First-principles data

TlAsO2 (C2/c) was studied in HSE06+D3, where its volume of the conventional unit cell equals 295.4 Å³, its number of atoms in the cell equals 16 and its volume per atom equals 18.46 Å³.
CoIn4 (Pm-3m) was studied in rVV10, where its volume of the conventional unit cell equals 128.2 Å³ and its number of formula units Z equals 1.
Within r²SCAN, NbMoSb (I4/mmm) is found to have a volume of the conventional unit cell of 238.1 Å³, a number of atoms in the cell of 12 and a volume per atom of 19.84 Å³.
ScInGa2O6 (P-3m1) was studied in SevenNet-l3i5 (machine-learned potential), where its volume of the conventional unit cell (Z = 1) equals 116.4 Å³.
Ca2Ta5O9 (P4/mmm) was studied in r²SCAN, where its volume of the conventional unit cell (16 atoms) equals 202.1 Å³.
Within PBE, NdAuSn (F-43m) is found to have a volume of the conventional unit cell (Z = 4) of 326.9 Å³ and a volume per atom of 27.24 Å³.
MnPt2Be (I4/mmm) was studied in r²SCAN, where its volume of the conventional unit cell (Z = 2) equals 106.4 Å³.
Ga2AlNAs2 (Cm) was studied in r²SCAN, where its volume of the conventional unit cell (Z = 2) equals 219.0 Å³.
Cd3SSeTe (Imm2) was studied in PET-OMat-S (machine-learned potential), where its volume of the conventional unit cell equals 367.2 Å³, its number of atoms in the cell equals 12 and its volume per atom equals 30.60 Å³.
MgAl2TiO6 (R-3) was studied in r²SCAN+rVV10, where its volume of the conventional unit cell (hexagonal axes, 240 atoms) equals 2230 Å³ and its volume per atom equals 9.290 Å³.
Within LDA, RbCaSbI6 (P312) (remark: doubtful: it relaxed to a cell whose proportions differ from the given one's by over 8%) is found to have a volume of the conventional unit cell of 385.9 Å³, a number of formula units Z of 1 and a volume per atom of 42.87 Å³.
Within r²SCAN, NbMo5Pt2 (P-4m2) is found to have a volume of the conventional unit cell of 126.2 Å³ and a number of atoms in the cell of 8.
Cu3In2Ge (P6/mmm) was studied in HSE06, where its volume of the conventional unit cell equals 107.4 Å³ and its number of atoms in the cell equals 6.
Within HSE06, digallium pentatelluride (I4/m) is found to have a volume of the conventional unit cell of 451.9 Å³ and a number of atoms in the cell of 14.
CeAu2Si2 (I4/mmm) was studied in SevenNet-0 (machine-learned potential), where its volume of the conventional unit cell (10 atoms) equals 192.7 Å³.
Within PBEsol, Cd3SnSe2Te2 (R3m) is found to have a volume of the conventional unit cell (hexagonal axes, Z = 3) of 612.5 Å³.